DFT results

GaCrSbO6 [#102] / r²SCAN+U / K0: 230 GPa
TiO [P-62m] / HSE12 / frequency of the lowest Γ-point optical mode (negative values denote imaginary frequencies): 262.9 cm-1
YAgSi [#189] / r²SCAN / αs (opaque sample): 51 % / daylight transmittance of a 10 nm film: 25 % / hyperbolic spectral bandwidth Δ(ħω): 0.00 eV / avg. Im ε_inter for λ from 800 to 2500 nm: 20
TlHI2 [#140] / r²SCAN / orientationally averaged electronic relative permittivity εr,∞: 5.042 / static refractive index n(0) averaged over directions: 2.245
alpha-SnO [P4/nmm], vacancy of O next to interstitial H / HSE06 (remark: the atom fills the vacancy) / total magnetization for charge state q = +1: 0 Bohr magnetons
MnGa2Al2 [#224] / r²SCAN / max. atomic moment: 1.90 Bohr magnetons / magnetization: 0.00 T / magnitude of the spin polarisation P at the Fermi energy: 0.00 % / energetic preference for ferromagnetism over the lowest-lying alternative ordering: -155 meV per magnetic atom
LiIrTe2 [#164], applied [11-20]–[1-100] shear of +4.5% / r²SCAN (remark: without LO-TO splitting) / highest-frequency Γ mode without LO–TO splitting: 254 cm-1
LaTaVGe2 [#119] / r²SCAN + spin-orbit coupling / V orbital moment for magnetization along [110]: -0.056 Bohr magnetons / Ta orbital moment for magnetization along [1 −1 0]: 0.018 Bohr magnetons / V orbital moment for magnetization along [1 −1 0]: -0.058 Bohr magnetons
Y2Mo4O15 [#14], Zr_Y center, in the growth limit that most favours this defect / r²SCAN with HSE06 band edges (remark: further charges may be stable) / charge-state +1 formation energy (EF at the VB maximum): -2.92 eV / charge-state 0 formation energy (EF at the VB maximum): 0.68 eV
Cr2Ni3Pt3 [#47] / r²SCAN / total magnetic moment per atom: 0.6 Bohr magnetons per atom
C12H14MgN4O10 [P-1] / r²SCAN+rVV10 / energy separation between the two highest valence bands: 0.01 eV
Zn3(AsO4)2·4H2O [#2] / r²SCAN / K0: 53 GPa
TiN(100)/ZnAl2Se4(100) contact / r²SCAN+rVV10 with HSE06 band edges (remark: this method failed a lab check: a barrier's change between two metals on one substrate) / n-type Schottky barrier height: 0.0935 eV / p-type Schottky barrier height: 3.14 eV
LaFeF6 [Fm-3m] / r²SCAN+U / volume per atom: 19 Å³ per atom
Zn4Cd2Te5Se [#8] / PBEsol / volume per atom: 29 Å³ per atom
YCuSe2 [#12], Zr_Y center / r²SCAN with HSE06 band edges / charge-state transition level (0/+) referenced to the VBM: 1.28 eV / charge-state transition level (0/+) under the CBM: 0.69 eV